First-principles data

Calculations on BaTa12S16 (Cm, #8) with r²SCAN yield a resistivity times mean free path along worst axis of 795 ×10⁻¹⁶ Ω m².
Calculations on Zr6CO (R32, #155) with r²SCAN yield a resistivity times mean free path along worst axis of 36.9 ×10⁻¹⁶ Ω m².
Calculations on Y11Pt4Al9 (Cmmm, #65) with r²SCAN yield a resistivity times mean free path along worst axis of 56.1 ×10⁻¹⁶ Ω m².
With r²SCAN, we obtain for Sn3As2P (I4/mmm) a resistivity times mean free path along worst axis of 10.3 ×10⁻¹⁶ Ω m².
Calculations on Y4Ni3Ga (Pmm2, #25) with r²SCAN yield a resistivity times mean free path along worst axis of 64.9 ×10⁻¹⁶ Ω m².
Calculations on Co3Ir (I4/mmm, #139) with r²SCAN yield a resistivity times mean free path along worst axis of 7.90 ×10⁻¹⁶ Ω m² and a spin polarisation of current of 15 %.
Calculations on Y6GeSe2S3 (C2/m, #12) with r²SCAN yield a resistivity times mean free path along worst axis of 20.5 ×10⁻¹⁶ Ω m².
Calculations on Sr2Os3B5 (C2, #5) with r²SCAN yield a resistivity times mean free path along worst axis of 38.4 ×10⁻¹⁶ Ω m².
Calculations on Mn2Pt8P (P4/mmm, #123) with r²SCAN yield a resistivity times mean free path along worst axis of 13.6 ×10⁻¹⁶ Ω m² and a spin polarisation of current of 29 %.
Calculations on TiPt3Al (C2/c, #15) with r²SCAN yield a resistivity times mean free path along worst axis of 39.5 ×10⁻¹⁶ Ω m².
With r²SCAN, we obtain for Zn2In3Ga4 (P-1, #2) a resistivity times mean free path along worst axis of 14.8 ×10⁻¹⁶ Ω m².
Calculations on Sc5SiTe5 (C2/m, #12) with r2SCAN+rVV10 yield a resistivity times mean free path along worst axis of 44.6 ×10⁻¹⁶ Ω m².
With r2SCAN+rVV10, we obtain for Y3Se2S2 (C2/m, #12) a resistivity times mean free path along worst axis of 37.3 ×10⁻¹⁶ Ω m².
With r²SCAN, we obtain for La4Pd7Au (P-1, #2) a resistivity times mean free path along worst axis of 48.3 ×10⁻¹⁶ Ω m².
Calculations on Ca4Au5Ge2 (P2/m, #10) with r²SCAN yield a resistivity times mean free path along worst axis of 23.8 ×10⁻¹⁶ Ω m².
With r²SCAN, we obtain for Pd9InSn2 (P4/mmm, #123) a resistivity times mean free path along worst axis of 17.5 ×10⁻¹⁶ Ω m².
With r²SCAN, we obtain for La2GaSi3 (Imm2, #44) a resistivity times mean free path along worst axis of 22.3 ×10⁻¹⁶ Ω m².
With r²SCAN, we obtain for YZn3Si (I4mm) a resistivity times mean free path along worst axis of 41.1 ×10⁻¹⁶ Ω m².
Calculations on C36 TaZn2 with r²SCAN yield a resistivity times mean free path along worst axis of 29.6 ×10⁻¹⁶ Ω m².
With r²SCAN, we obtain for Co2Ni5Rh4 (C2/m, #12) a resistivity times mean free path along worst axis of 14.2 ×10⁻¹⁶ Ω m² and a spin polarisation of current of 38 %.
Calculations on NiZr6N3 (P21/m, #11) with r²SCAN yield a resistivity times mean free path along worst axis of 48.6 ×10⁻¹⁶ Ω m².
Calculations on FeRh6Zn (P4/mmm, #123) with r²SCAN yield a resistivity times mean free path along worst axis of 12.7 ×10⁻¹⁶ Ω m².
With r²SCAN, we obtain for NiIr (P4/mmm) a resistivity times mean free path along worst axis of 10.4 ×10⁻¹⁶ Ω m².
With r²SCAN, we obtain for Y4TiRh5 (P4/mmm, #123) a resistivity times mean free path along worst axis of 17.4 ×10⁻¹⁶ Ω m².
Calculations on Au10Al2Bi (Fmmm, #69) with r²SCAN yield a resistivity times mean free path along worst axis of 20.2 ×10⁻¹⁶ Ω m².
With r²SCAN, we obtain for Ba2Zn5Sn3 (Ibam, #72) a resistivity times mean free path along worst axis of 35.6 ×10⁻¹⁶ Ω m².
With r²SCAN, we obtain for Hf2CoPd (C2/m) a resistivity times mean free path along worst axis of 33.8 ×10⁻¹⁶ Ω m².
With r²SCAN, we obtain for MgPd2Ga8 (C2/m, #12) a resistivity times mean free path along worst axis of 21.9 ×10⁻¹⁶ Ω m².
Calculations on FeSb2 (iron diantimonide) (I4/mcm, #140) with r²SCAN yield a resistivity times mean free path along worst axis of 15.2 ×10⁻¹⁶ Ω m² and a spin polarisation of current of 51 %.
Calculations on ZnGa4Al7 (P-3m1, #164) with r²SCAN yield a resistivity times mean free path along worst axis of 7.10 ×10⁻¹⁶ Ω m².
With r²SCAN, we obtain for Sr3PtAl3Ge2 (P-62m, #189) a resistivity times mean free path along worst axis of 51.4 ×10⁻¹⁶ Ω m².
With r²SCAN, we obtain for Ti3Ni4Ga (P4/mmm, #123) a resistivity times mean free path along worst axis of 10.9 ×10⁻¹⁶ Ω m².